Simulation summary

r²SCAN run on C1 Nb10 Si6(101̄1) (P3̄1m), Nb-terminated, with NbSi beneath finished: workfunction = 3.7 eV
r²SCAN run on Ag3SeF8 (C222), (001) surface, ending in half a plane of Ag over AgF2 finished: workfunction = 6.3 eV